r²SCAN+U run on CrSbO4 (I41md) (remark: without scattering by spins) finished: lattice thermal conductivity along a at 300 K by the Boltzmann equation in r2SCAN+U = 36.57 W/(m K), lattice thermal conductivity along b at 300 K by the Boltzmann equation in r2SCAN+U = 36.57 W/(m K), lattice thermal conductivity along c at 300 K by the Boltzmann equation in r2SCAN+U = 46.21 W/(m K), lattice thermal conductivity in its best direction at 300 K by the Boltzmann equation in r2SCAN+U = 46.21 W/(m K), mean lattice thermal conductivity with one isotope of each element at 300 K by the Boltzmann equation in r2SCAN+U = 40.25 W/(m K)